Computed values

(NH$_4$)$_2$FeF$_5$·H$_2$O (space group Pbcn, No. 60) by r2SCAN+U+rVV10 → hole mass (along c) 6.0 m_e
Cs$_4$Ga$_2$S$_5$ (space group P$\bar{1}$, No. 2) by r2SCAN+rVV10 → hole mass (at 10° from [1−10]) 6.5 m_e, hole mass (at 7° from c) 15 m_e, hole mass (at 23° from [110]) 33 m_e
NH4I (space group P4/nmm) by r2SCAN+rVV10 → hole mass (in the ab plane) 1.9 m_e, hole mass (along c) 0.66 m_e
BaBS$_3$ (space group P1, No. 1) by r2SCAN+rVV10 → hole mass (at 18° from the normal to the ab plane) 1.4 m_e, hole mass (at 12° from [1−10]) 1.9 m_e, hole mass (at 14° from [110]) 3.8 m_e
CaMn$_2$HfO$_6$ (space group R3, No. 146) by r2SCAN+U → hole mass (in the ab plane) 0.96 m_e, hole mass (along c) 1.0 m_e
C$_9$H$_5$BrO$_2$ (space group P2$_1$, No. 4) by r2SCAN+rVV10 → hole mass (along b) 8.0 m_e
Tl2TiS3 (space group P21/m) by r2SCAN+rVV10 → hole mass (at 15° from a) 0.19 m_e, hole mass (along b) 2.0 m_e, hole mass (at 15° from the normal to the ab plane) 2.2 m_e
CsLu(SeO$_4$)$_2$ (space group P$\bar{3}$, No. 147) by r2SCAN → hole mass (in the ab plane) 14 m_e, hole mass (along c) 8.4 m_e
K$_2$BaPuF$_8$ (space group I$\bar{4}$m2, No. 119) by r2SCAN → hole mass (along c) 27 m_e
C$_{10}$H$_{10}$N$_2$O$_2$ (space group P2$_1$/c, No. 14) by r2SCAN+rVV10 → hole mass (at 4° from the normal to the bc plane) 14 m_e
Na$_2$YInO$_4$ (space group P2/m, No. 10) by r2SCAN → hole mass (along b) 2.9 m_e, hole mass (at 5° from a) 4.2 m_e, hole mass (at 5° from the normal to the ab plane) 7.3 m_e
TlHg$_2$MoF$_6$ (space group Immm, No. 71) by r2SCAN+U → hole mass (along a) 1.7 m_e, hole mass (along c) 3.5 m_e, hole mass (along b) 4.6 m_e
CaAgPO$_4$ (space group Cmcm, No. 63) by r2SCAN → hole mass (along c) 0.80 m_e, hole mass (along b) 2.5 m_e, hole mass (along a) 6.1 m_e
KGdTeSe (space group R3m, No. 160) by r2SCAN+rVV10 → hole mass (in the ab plane) 0.51 m_e, hole mass (along c) 3.4 m_e
C11H11Cl4N3OPd (space group P-1) by r2SCAN+rVV10 → hole mass (at 3° from b) 8.1 m_e
CoMn3O8 (space group R-3m) by r2SCAN+U → hole mass (in the ab plane) 5.2 m_e, hole mass (along c) 10 m_e